Calculated properties

Task: estimate the DFT-r2SCAN result for Mg$_3$Pd$_2$Cu [P4/mmm].
Answer: electric field gradient V$_{zz}$ at Pd 1.37 ×10²¹ V/m², quadrupole asymmetry parameter for palladium 0.00, Pd quadrupolar coupling constant C$_Q$ (absolute value) 21.9 MHz, highest ν$_{NQR}$(Pd) 6.57 MHz, electric field gradient V$_{zz}$ at Cu 0.07 ×10²¹ V/m² and quadrupole asymmetry parameter for copper 0.00

Task: estimate the DFT (LDA) result for a neutral vacancy on the Sb sublattice in Cs$_5$CuSb$_2$ [R-3m] (32-site supercell).
Answer: theoretical max. energy gap near E$_F$ 0.491 eV and theoretical highest occupied to lowest unoccupied eigenvalue gap 0.000 eV

Experiment gives Co2NbSn (Fm-3m) a saturation moment per atom of 0.13 μB (L2_1).
Task: estimate the DFT-r2SCAN result for Heusler Co$_2$NbSn.
Answer: net magnetic moment μ 0.75 μB/atom

Q: What does DFT-HSE06 give for ZnGa$_3$ON$_3$ [Pmn2$_1$]?
A: The theoretical lowest direct bandgap is 2.78 eV.

Q: What does r2SCAN+U give for Sr$_3$AcMn$_2$O$_8$ [Amm2] (temp. 300 K)?
A: The 50% thermal conductivity accumulation frequency is 66 cm-1 and the 90% thermal conductivity accumulation frequency is 364 cm-1.

Q: What does DFT-r2SCAN give for Ce$_2$VO$_2$Se$_2$ [C2/m]?
A: The magnetization is 0.43 T.

Q: What does r2SCAN+rVV10 give for Pd(NO$_3$)$_2$·2H$_2$O [P2$_1$/c]?
A: The K$_0$ is 27 GPa.

Q: What does r2SCAN+rVV10 give for Sr$_3$CaSb$_2$ [Immm]?
A: The single-crystal elastic constant C11 is 56.7 GPa, the single-crystal elastic constant C12 is 14.5 GPa, the single-crystal elastic constant C13 is 14.4 GPa, the single-crystal elastic constant C22 is 59.9 GPa, the single-crystal elastic constant C23 is 18.2 GPa and the single-crystal elastic constant C33 is 85.7 GPa.

Task: estimate the r2SCAN+rVV10 result for C$_{16}$H$_{14}$OS [Pc].
Answer: theoretical density 1.39 g/cc

Measurements on SrNiSn3 (I4mm) find a superconducting temperature of 5 K.
Task: estimate the PBEsol + SOC result for SrNiSn$_3$ [I4mm].
Answer: λ 0.31, relative contribution of the three lowest phonon branches to λ 29 %, T$_c$ 0.00 K, anisotropic superconducting transition temperature 0.00 K, electronic heat capacity coefficient renormalised by electron-phonon coupling 5.6 mJ/(K² mol of formula units) and Fermi-level density of states g(E$_F$) summed over spin 0.36 per eV per atom

Task: estimate the r2SCAN+DMFT at 600 K with a fixed double counting result for Nd3Tb3CrSbTe [P-6] (double counting: fixed, bands: r2scan, kelvin: 600) (remark: 4f levels left out).
Answer: magnetic-ion PDOS normalized to the total DOS at the poorer DMFT gap edge (0 when the gap is absent or determined by a wide band) 0.00 %

Task: estimate the PET-MAD-S 1.6 (machine-learned potential) result for Ru$_2$PtIn [I4/mmm].
Answer: c$_{44}$ 108.9 GPa, VRH Poisson's ratio 0.327, polycrystalline longitudinal sound velocity 4.739 km s⁻¹, polycrystalline transverse sound velocity 2.403 km s⁻¹ and Debye temperature from elastic constants 322.8 K

Task: estimate the DFT-r2SCAN result for Zr$_5$Ga$_6$ [Cmmm].
Answer: shear modulus μ 75.8 GPa, elastic modulus 188 GPa, ν 0.24, theoretical density 6.99 g/cc, bulk modulus (K) 119 GPa and elastic anisotropy index Aᵁ 0.82

Task: estimate the r2SCAN+rVV10 result for melt-quenched amorphous aluminum hafnium oxide (Al$_{0.64}$Hf$_{0.36}$O$_{1.68}$) (remark: a learned potential made the glass; this method failed its lab check; its conductivities tend to be low).
Answer: Allen–Feldman κ at 600 K 1.20 W m-1 K-1

Q: What does DFT-r2SCAN give for Rb$_2$GeO$_2$S [P-1]?
A: The mean atoms-in-molecules (AIM) basin volume for Rb is 27.8 Å3, the mean atoms-in-molecules (AIM) basin volume for Ge is 9.9 Å3, the mean atoms-in-molecules (AIM) basin volume for O is 18.5 Å3 and the mean atoms-in-molecules (AIM) basin volume for S is 38.4 Å3.

Q: What does DFT-PBEsol give for enargite-type copper(I) tetrathiophosphate (under biaxial strain of -1.5% in the (010) plane, other dimensions fixed)?
A: The frequency of the lowest Γ-point optical mode (negative values denote imaginary frequencies) is 64.31 cm-1.

Q: What does r2SCAN+rVV10 give for Nb$_3$Te(100) (Pm-3n)/Ba$_3$TiS$_5$(001) (I4/mcm) (remark: this method failed a lab check: work of separation)?
A: The work of separation per unit area is 1.14 J/m^2.

Task: estimate the DFT-PBEsol result for Al$_5$N$_2$PAs$_2$ [R3m] (8 GPa).
Answer: theoretical band-gap energy 0.00 eV

Task: estimate the DFT-r2SCAN result for Rb$_2$K$_2$IrO$_4$ [C2/m].
Answer: cohesive energy E$_c$ including the spin-orbit interaction 3.70 eV atom⁻¹

Task: estimate the DFT-HSE06 result for Sr$_2$LaFeO$_6$ [Fm-3m] (remark: not the ground state; without LO-TO splitting).
Answer: highest-frequency Γ mode without LO–TO splitting 753 cm-1

Q: What does DFT-r2SCAN give for Ta$_2$VAu$_2$ [I4/mmm]?
A: The electric field gradient V$_{zz}$ at Ta is 6.59 ×10²¹ V/m², the quadrupole asymmetry parameter for tantalum is 0.00, the Ta quadrupolar coupling constant C$_Q$ (absolute value) is 505 MHz, the highest ν$_{NQR}$(Ta) is 108 MHz, the electric field gradient V$_{zz}$ at V is 3.03 ×10²¹ V/m² and the quadrupole asymmetry parameter for vanadium is 0.00.

Task: estimate the DFT-r2SCAN result for CsRbTe [P4/nmm].
Answer: frequency of the lowest Γ-point optical mode (negative values denote imaginary frequencies) 40.55 cm-1, mean high-frequency relative permittivity 3.258, n$_∞$ (orientational average) 1.805 and birefringence (n$_e$ − n$_o$) 0.003

Task: estimate the DFT-HSE06 result for a substitutional C impurity at the O site in sinoite (disilicon dinitride oxide).
Answer: luminescence band width at 300 K for capture of a hole by the defect with charge -1 0.74 eV

Task: estimate the DFT-HSE06 result for a neutral W-on-Ti antisite defect in TiW$_6$ [R-3m] (28-atom supercell, Ti-rich conditions) (remark: doubtful: it includes the strain energy of another functional's geometry).
Answer: formation energy 0.20 eV